Computed values

formula	space group	case	theory	remark	result
SrYAgSe<sub>3</sub>	No. 63	-	r²SCAN+SOC	-	harmonic mean of the directional hole effective masses 0.451 m₀
GaAl<sub>5</sub>P<sub>5</sub>Sb	No. 156	-	PET-OMat-S (machine-learned potential)	-	isotropic shear modulus μ (Hill approximation) 40.79 GPa; Young's modulus (Voigt–Reuss–Hill average) 103.0 GPa; C<sub>11</sub> 129.4 GPa; C<sub>12</sub> 44.70 GPa; C<sub>13</sub> 38.09 GPa; C<sub>33</sub> 149.5 GPa
Hf<sub>2</sub>TaNbC<sub>4</sub>	No. 166	neutral tantalum on the niobium site (Ta<sub>Nb</sub>), 32-site supercell, all Δμ = 0 relative to the elemental phases	HSE06	doubtful: it includes the strain energy of another functional's geometry	defect formation energy -0.22 eV
rutile-like MnC₄N₆	-	-	r2SCAN	-	Néel temperature 32 K; T<sub>MF</sub> 44 K; paramagnetic Curie temperature θ<sub>p</sub> -59 K; width of the magnon spectrum 5.3 meV; maximum magnon velocity 3.0 km s⁻¹; lowest magnon velocity 1.9 km s⁻¹
Mg<sub>14</sub>HfZn	No. 187	-	r2SCAN	-	Hf 5d electron count per atom (filled states) 4.1; centre of gravity of the occupied Hf 5d states with respect to the Fermi energy -1.12 eV; Zn 3d electron count per atom (filled states) 10; centre of gravity of the occupied Zn 3d states with respect to the Fermi energy -7.40 eV
Mg<sub>2</sub>Sc<sub>2</sub>Cu	No. 139	-	r2SCAN	-	density of electronic states g(E) within roughly 0.4 eV on either side of the Fermi level 0.778 states/eV per atom
Mn<sub>2</sub>Fe<sub>2</sub>Ni<sub>2</sub>GaAl	No. 115	-	r2SCAN	metallic, and in good metals electrons carry most of the heat	K/μ 1.89; longitudinal speed of sound 5.88 km s⁻¹; transverse wave speed c<sub>T</sub> 3.28 km s⁻¹; mean acoustic wave velocity 3.65 km s⁻¹; characteristic Debye temperature Θ 475 K; lower limit of lattice thermal conductivity 1.3 W m⁻¹ K⁻¹
MoZn<sub>2</sub>	No. 227	-	r2SCAN	-	imaginary part of the interband dielectric function at 0.5 eV 56; imaginary part of the interband dielectric function at 0.75 eV 31; imaginary part of the interband dielectric function at 1 eV 36; imaginary part of the interband dielectric function at 1.25 eV 38; imaginary part of the interband dielectric function at 1.5 eV 28; imaginary part of the interband dielectric function at 2 eV 25
AuAsOS	No. 4	fluorine incorporated on the oxygen sublattice (F<sub>O</sub>), 2a position with (x, y, z) = (0.08, -0.08, 0.47)	r²SCAN with HSE06 band edges	-	zero-phonon line for hole capture in charge state 0 1.47 eV; relaxation energy for hole capture in charge state 0 0.32 eV; mean phonon energy ħω for hole capture at q = 0 51 meV; ΔE<sub>b</sub> (classical, nonradiative hole capture, q = 0) 1.04 eV; PL band maximum ħω_max for radiative capture of a VBM hole in charge state 0 1.15 eV; emission linewidth at 300 K for hole capture by the 0 charge state 0.35 eV
K<sub>2</sub>VO<sub>2</sub>F<sub>3</sub>	No. 62	-	r2SCAN	-	hole effective mass along [010] 1.8 m₀; hole effective mass along [100] 34 m₀
Mn2FeGe	F-43m	-	r2SCAN	elastically unstable	crystallographic density D<sub>x</sub> 7.68 g/cc
Fr<sub>3</sub>Ce(PO<sub>4</sub>)<sub>2</sub>	No. 164	-	r²SCAN+U shifted to the HSE06 gap	-	ordinary refractive index at 589 nm 1.70; c-axis refractive index at 589 nm 1.68
Fr3Rb5H8	R-3m	-	r²SCAN+rVV10	-	density of states effective mass for electrons 0.50 m₀; effective DOS N<sub>c</sub> (T = 300 K) 8.7e+18 cm⁻³; energy offset of the second conduction band from the first 0.23 eV; hole effective mass 0.82 m₀; m<sub>h</sub>* (DOS) 0.77 m₀; hole effective density of states (Nv) at 300 K 1.7e+19 cm⁻³
Mn<sub>3</sub>Cr<sub>3</sub>W<sub>2</sub>O<sub>16</sub>	No. 1	-	r²SCAN+U	-	shear modulus μ 69.7 GPa; modulus of elasticity in tension 177 GPa; Poisson's ratio 0.27; crystallographic density D<sub>x</sub> 5.83 g/cc; bulk modulus of elasticity 126 GPa; Ranganathan–Ostoja-Starzewski anisotropy index 0.14
scheelite HfGeO<sub>4</sub>	-	-	r2SCAN	-	static relative permittivity 16.2
CaMn<sub>4</sub>Sn<sub>6</sub>	No. 121	-	r2SCAN	-	calculated band gap with SOC 0.00 eV
CsRa<sub>2</sub>I<sub>5</sub>	No. 71	-	r²SCAN+rVV10	-	density of states effective mass for electrons 0.85 m₀; effective DOS N<sub>c</sub> (T = 300 K) 2e+19 cm⁻³; energy offset of the second conduction band from the first 0.15 eV; hole effective mass 11 m₀; m<sub>h</sub>* (DOS) 9.9 m₀; hole effective density of states (Nv) at 300 K 7.8e+20 cm⁻³
PaOTeI	No. 160	-	r²SCAN+rVV10	-	energy above the hull (EAH) 11 meV per atom; atomization energy per atom 5.48 eV/atom; crystallographic density D<sub>x</sub> 7.98 g/cc; formation energy per atom including spin-orbit coupling -2.079 eV/atom
Er<sub>7</sub>Au<sub>2</sub>Te<sub>2</sub>	No. 12	-	r2SCAN	-	net spin magnetisation M<sub>spin</sub> of the non-4f electrons with SOC 1.06 μB per formula unit
Mg<sub>2</sub>NiIr<sub>3</sub>Si<sub>4</sub>	No. 115	-	r2SCAN	-	dip position in the reflection spectrum 630 nm; reflectivity at the bottom of the spectral dip 56 %
Zr<sub>2</sub>TaC<sub>3</sub>	No. 12	-	anisotropic Eliashberg theory in r²SCAN	-	anisotropic Migdal–Eliashberg critical temperature T<sub>c</sub> calculated with r²SCAN 1.9 K
LuTiTaO<sub>6</sub>	No. 163	cell parameters taken from LaTiTaO<sub>6</sub>	MN15	-	calculated VBM–CBM gap 6.70 eV
Cs<sub>3</sub>FeO<sub>3</sub>	No. 14	-	r²SCAN+U	-	energy above the hull (EAH) 0.0 meV per atom; crystallographic density D<sub>x</sub> 5.00 g/cc
CaSi<sub>3</sub>	No. 139	-	r2SCAN	-	width of the hyperbolic region 0.00 eV; avg. Im ε<sub>inter</sub> for λ from 800 to 2500 nm 45